Calculated properties

| Compound | Symmetry | Functional | Calculated min. direct gap [eV] |
|---|---|---|---|
| Na2GeTeO6 | R3 | DFT (PBE) | 2.90 |
| Sr4NaB3N6 | Im-3m, no. 229 | r2SCAN meta-GGA | 3.32 |